Calculated properties

Within r2SCAN meta-GGA, a (01-12) slab of LaGaN (R-3m, No. 166) (outermost layer La, subsurface Ga) is found to have a mean of the two principal surface stresses (tension positive) of 0.8 N/m. A (10-11) slab of LiHg3 (P63/mmc, No. 194) (outermost layer LiHg, subsurface 2 Hg) was studied in r2SCAN meta-GGA, where its mean of the two principal surface stresses (tension positive) equals 0.7 N/m. Within r2SCAN meta-GGA, a (1 1 2) slab of BaZn2Sn2 (P4/nmm, No. 129) (outermost layer ZnSn, subsurface Ba2Zn2Sn2) is found to have a mean of the two principal surface stresses (tension positive) of 0.8 N/m. Within r2SCAN+rVV10, a (1 0 0) slab of MgCd2Se3 (Imm2, No. 44) (outermost layer MgCd2Se3, subsurface MgCd2Se3) is found to have a mean of the two principal surface stresses (tension positive) of 0.2 N/m.